Calculated properties

alpha-AgSbS2 in C2/c
functional: DFT-r2SCAN
F_vib(50 K): 28 meV/atom
F_vib(100 K): 21 meV/atom
F_vib(200 K): -4 meV/atom
F_vib(298 K): -40 meV/atom
F_vib(600 K): -194 meV/atom
F_vib(1000 K): -456 meV/atom

Sn2NbSe2S4 in C2/m, No. 12, -0.75% isotropic strain within the (001) plane
functional: HSE06+D3(BJ)
volume: 21.7 Å³ per atom

K3As in P63/mmc, electrons
functional: r2SCAN + SOC
remark: The undoped crystal's own electrons and holes change the coefficient by 10 μV/K or more up to 10¹⁸ per cm³ at 600 K and up to 10¹⁹ at 900 K, and the second set's often at heavier doping and lower temperature too. Those values hang on the gap, and on giving electrons and holes the same relaxation time. r2SCAN usually makes a gap too narrow. HSE06 gives these bands a gap of 0.71 eV
thermoelectric power at 300 K and a carrier density of 1e+18 cm⁻³: -265 μV K⁻¹
thermoelectric power at 300 K and a carrier density of 1e+19 cm⁻³: -104 μV K⁻¹
thermoelectric power at 300 K and a carrier density of 1e+20 cm⁻³: -31 μV K⁻¹

CsKCu2I4 in I222
functional: r2SCAN+rVV10
ΔE(VB1–VB2): 0.19 eV

Ga2CuNiZn4 in P4/mmm, No. 123
functional: PET-OMat-S (machine-learned potential)
ΔEf: -0.03 eV atom⁻¹

NaCl-type ScSe
functional: phonons alone in PBEsol, at 300 K
300 K mean free path of conduction electrons: 2.4 nm

Cu3BiS4 in P-43m
functional: DFT-PBEsol
Poisson's ratio νH in the Hill approximation: 0.404
longitudinal sound speed in the polycrystalline material: 4.253 km s⁻¹
polycrystalline transverse sound velocity: 1.707 km s⁻¹
θD from the mean sound velocity: 213.1 K

RbAuBi2 in Cmcm
functional: r2SCAN+rVV10
magnetic moment per atom: 0.00 μB per atom

AgAu4Sb in Cmmm, No. 65
functional: DFT-PBEsol
lowest ω_opt(Γ) (< 0 if imaginary): -28.31 cm⁻¹

MoO3 in P63/m, Sb on Mo's site, in equilibrium with the phases into which the crystal would decompose
functional: r2SCAN with HSE06 band edges
charge-state +2 formation energy (EF at the VB maximum): -0.55 eV
charge-state +1 formation energy (EF at the VB maximum): 0.67 eV
charge-state 0 formation energy (EF at the VB maximum): 2.19 eV
charge-state -1 formation energy (EF at the VB maximum): 4.87 eV

InMg2BiO6 in R3, No. 146
functional: DFT-HSE06
calculated electronic band gap: 3.02 eV

BiLa3Se6 in Cmc21, No. 36, (0 1 0) surface, 3 Se termination above Bi, from the bulk band edges
functional: DFT-HSE06
surface electron affinity: 4.41 eV

a-(Ta2O5)0.468(Y2O3)0.333(SiO2)0.198
functional: r2SCAN+rVV10
remark: a learned potential made the glass; this method failed its lab check; its conductivities tend to be low
kAF (T = 600 K): 0.860 W m⁻¹ K⁻¹

Ga2Ru3Ge in Cmmm, No. 65
functional: DFT-r2SCAN
elastic constant C11: 350 GPa
elastic constant C12: 171 GPa
elastic constant C13: 161 GPa
elastic constant C22: 350 GPa
elastic constant C23: 160 GPa
elastic constant C33: 365 GPa

Sn2UK3S6 in C2/m, No. 12
functional: r2SCAN+rVV10
effective hole mass parallel to a: 0.64 m₀
effective hole mass parallel to b: 0.68 m₀

LaN3O9 in P21/c, No. 14
functional: r2SCAN+rVV10
number of 2p electrons per oxygen atom in filled states: 4.4
DOS-weighted average of E − E_VBM over occupied O 2p states: -2.90 eV